Calculated properties

## triclinic AlVO4 in #2, O interstitial (O_i)
r²SCAN with HSE06 band edges results
transition level above valence band (+3/+2): 0.22 eV
transition level below conduction band (+3/+2): 4.50 eV
transition level above valence band (+2/+1): 0.53 eV
transition level below conduction band (+2/+1): 4.19 eV
transition level above valence band (+1/0): 1.18 eV
transition level below conduction band (+1/0): 3.54 eV

## Fe8Co3Ga in P4/mmm, (100) surface
r2SCAN meta-GGA results
surface energy: 2.37 J/m2